Computed values

At the r²SCAN level, BaCaGa₄O₈ (space group Imm2, #44) shows a volume of the unit cell of 390.3 Å³ and a number of formula units Z of 2. At the PET-OMat-S (machine-learned potential) level, RhAs (space group Pnma) shows a unit cell volume of 127.5 Å³ and a number of formula units Z of 4. At the DFT-LDA level, PbTiO4 (space group Cmmm) shows a volume of the conventional unit cell (12 atoms) of 142.6 Å³. According to DFT-LDA, TiClI₃ (space group P6₃mc, #186) has a volume of the conventional unit cell of 362.1 Å³ and a number of atoms in the cell of 10. According to HSE, Ta₂Ni (space group I4/mmm, #139) has a unit cell volume (6 atoms) of 92.61 Å³ and a volume per atom of 15.44 Å³. At the r²SCAN level, VCu (space group P4/nmm, #129) shows a cell volume of 50.52 Å³ and a number of formula units Z of 2. At the EAM (force field) level, Cu5Co3Ni6 (space group Cm) shows a unit cell volume of 318.1 Å³ and a number of formula units Z of 2. At the GGA-PBEsol level, Fe₆Pt₂PdNi (space group P4mm, #99) shows a unit cell volume of 124.8 Å³ and a number of atoms in the cell of 10.